First-principles data

TaH [Cccm] by r²SCAN -> ρ 14.84 g/cc, density of states at the Fermi energy 0.21 per eV per atom; vs observed: TaH (phase not stated): density 15.1 g/cm³ (given as specific gravity)